First-principles data

* LaZnAlGe2 [P3m1]: r2SCAN meta-GGA CIELAB lightness L* 75, a* value -1, CIELAB b* (+ yellow, − blue) -3, C* value in CIELAB color space 4
* La3Au4Zn2 [Amm2]: r2SCAN meta-GGA CIELAB lightness L* 81, a* value 0.00, CIELAB b* (+ yellow, − blue) 13, C* value in CIELAB color space 13
* PdCu2 [I4/mmm]: r2SCAN meta-GGA CIELAB lightness L* 83, a* value 0.00, CIELAB b* (+ yellow, − blue) 5, C* value in CIELAB color space 5
* La8As3SeS4 [R-3m]: r2SCAN+rVV10 CIELAB lightness L* 50, a* value -11, CIELAB b* (+ yellow, − blue) -12, C* value in CIELAB color space 16
* EuHgSn [P63mc]: r2SCAN meta-GGA CIELAB lightness L* 84, a* value -4, CIELAB b* (+ yellow, − blue) 2, C* value in CIELAB color space 4
* Sc3HfPd4 [R-3m]: r2SCAN meta-GGA CIELAB lightness L* 71, a* value 8, CIELAB b* (+ yellow, − blue) 27, C* value in CIELAB color space 28
* Pd2PtAu9 [P4/mmm]: r2SCAN meta-GGA CIELAB lightness L* 78, a* value 7, CIELAB b* (+ yellow, − blue) -1, C* value in CIELAB color space 7
* Y5IrCu4 [P4/mmm]: r2SCAN meta-GGA CIELAB lightness L* 69, a* value 4, CIELAB b* (+ yellow, − blue) 4, C* value in CIELAB color space 6